Computed values

Within LAK, AgAuMgSr (R3m) is found to have a unit cell volume (hexagonal axes, 12 atoms) of 318.8 Å³ and a volume per atom of 26.57 Å³.
Within HSE06 hybrid DFT, Mn2V (I4/mmm) is found to have a unit cell volume (Z = 2) of 67.05 Å³.
Within HSE06 hybrid DFT, Zn2CdMg2Te5 (R3m) is found to have a unit cell volume (hexagonal axes) of 964.1 Å³ and a number of formula units Z of 3.
Within DFT (PBE), Pb4SSe3 (C2/m) is found to have a unit cell volume of 477.2 Å³, a number of formula units Z of 2 and a volume per atom of 29.83 Å³.
ZnAu11Ba (C2/m) was studied in r2SCAN meta-GGA, where its unit cell volume equals 505.7 Å³, its number of atoms in the cell equals 26 and its volume per atom equals 19.45 Å³.
CdZn3Se4 (P3m1) was studied in DFT (PBEsol), where its unit cell volume equals 189.7 Å³, its number of formula units Z equals 1 and its volume per atom equals 23.72 Å³.
Within r2SCAN+rVV10, InAuBa (P-6m2) is found to have a unit cell volume of 91.75 Å³, a number of formula units Z of 1 and a volume per atom of 30.58 Å³.
Within DFT (PBE), CaRb2XeO6 (Fm-3m) is found to have a unit cell volume (Z = 4) of 620.0 Å³.
yttrium tetraboride (P4/mbm) was studied in DFT-LDA, where its unit cell volume (20 atoms) equals 195.0 Å³.
barium titanium borate (P6_3/m) was studied in r2SCAN+rVV10, where its unit cell volume equals 239.0 Å³ and its number of formula units Z equals 2.
NiFe3 (P4/mmm) was studied in r2SCAN meta-GGA, where its unit cell volume (Z = 1) equals 46.32 Å³.
IrTiHf (Imma) was studied in r2SCAN meta-GGA, where its unit cell volume (Z = 4) equals 206.0 Å³.
Within r2SCAN meta-GGA, indium monotelluride (Fm-3m) is found to have a unit cell volume (8 atoms) of 241.8 Å³.
lautarite calcium iodate was studied in r2SCAN meta-GGA, where its unit cell volume equals 568.1 Å³ and its number of atoms in the cell equals 36.
Within PET-OMat-S (machine-learned potential), Ga2Cu2La (P4/nmm) is found to have a unit cell volume (Z = 2) of 186.4 Å³.
Al2PtRh (P4/mmm) was studied in PET-OMAD-S (machine-learned potential), where its unit cell volume equals 54.80 Å³ and its number of atoms in the cell equals 4.
Pu2O2S (P-3m1) was studied in DFT (PBEsol), where its unit cell volume (5 atoms) equals 82.28 Å³.
Within MACE-MPA-0 (machine-learned potential), InSc8 (I4/mmm) is found to have a unit cell volume of 434.7 Å³ and a number of atoms in the cell of 18.
Within DFT (PBE), Pb2W (P6_222) is found to have a unit cell volume of 204.9 Å³ and a number of atoms in the cell of 9.
Within r2SCAN+rVV10, SbTe3 (Cmcm) is found to have a unit cell volume of 510.1 Å³ and a number of formula units Z of 4.
Within SOGGA, GaInZnTe2S2 (P1) is found to have a unit cell volume of 181.2 Å³, a number of atoms in the cell of 7 and a volume per atom of 25.88 Å³.
Within r2SCAN+rVV10, AlInS2 (C2/c) is found to have a unit cell volume of 380.3 Å³, a number of formula units Z of 4 and a volume per atom of 23.77 Å³.
Within PET-MAD-S 1.6+D3(BJ) (machine-learned potential), Ga2InAl5Te4Se4 (Pm) is found to have a unit cell volume of 450.8 Å³ and a number of atoms in the cell of 16.
Sb2C6PF9 (Pm) was studied in r2SCAN+rVV10, where its unit cell volume (Z = 1) equals 253.1 Å³ and its volume per atom equals 14.06 Å³.